Calculated properties

monoclinic BiO$_3$Sr was studied in DFT-r2SCAN, where its energy cost of the most favourable interchange of two atoms of different species equals 0.57 eV. Within DFT-r2SCAN, BaSi (Cmcm) (remark: another defect is cheaper) is found to have an energy cost of the most favourable interchange of two atoms of different species of 4.29 eV. Within r2SCAN+rVV10, InScTe$_3$ (R3m) (elements: metals) is found to have an energy cost of the most favourable interchange of two atoms of different species of 1.28 eV. Within DFT-r2SCAN, MnPt5 (C2/m) (elements: metals) is found to have an energy cost of the most favourable interchange of two atoms of different species of 0.07 eV. CuNbSe2 (P63mc) (elements: metals) was studied in r2SCAN+rVV10, where its energy cost of the most favourable interchange of two atoms of different species equals 4.43 eV.